DFT results

DFT (PBEsol) gives In3AsSb2 in I-4m2 a conventional cell volume of 389.5 Å³, a number of formula units Z of 2 and a volume per atom of 32.46 Å³. r²SCAN+rVV10 predicts that monoclinic Ge2SiF8 in C2/m has a conventional cell volume (Z = 2) of 294.6 Å³ and a volume per atom of 13.39 Å³. r²SCAN+rVV10 predicts that rhombohedral Na5Ca2N in R-3m has a conventional cell volume (hexagonal axes) of 1494 Å³ and a number of atoms in the cell of 48. DFT (r2SCAN) gives Co3Au2Al4 in I4/mmm a conventional cell volume (18 atoms) of 236.0 Å³.